Calculated properties

Crystal & Symmetry & Functional & Result \\
\hline
Cd$_{6}$S$_{2}$Se$_{3}$Te & #156 & MACE-MPA-0 (machine-learned potential) & unit cell volume (12 atoms) 359.2 Å³ \\
CdZn$_{2}$MgO$_{4}$ & #6 & SevenNet-0 (machine-learned potential) & unit cell volume 107.4 Å³; number of formula units Z 1; volume per atom 13.42 Å³ \\